DFT results

crystal & symmetry & case & method & result \\
\hline
Mg$_{2}$Pb$_{3}$ & R-3m & - & DFT (PBEsol) & volume 26.7 Å³/atom \\
Be2Si2As3P & C2 & - & HSE06 with spin–orbit coupling & undoped conductivity over relaxation time (best conducting, 900 K) 0.00064 ×10¹⁸ per Ω m s; undoped conductivity over relaxation time (second, 900 K) 0.00052 ×10¹⁸ per Ω m s; undoped conductivity over relaxation time (third, 900 K) 0.00051 ×10¹⁸ per Ω m s \\
Fr2AuCl4 & P4/mmm & - & r²SCAN+rVV10 & formation energy -1.49 eV/atom \\
Bi2Fe1.5Al2.5O9 & Pbam & random alloy & r²SCAN+U & mean sizes of spin moments in atomic spheres (Fe) 3.86 μB; mean sizes of spin moments in atomic spheres (O) 0.05 μB \\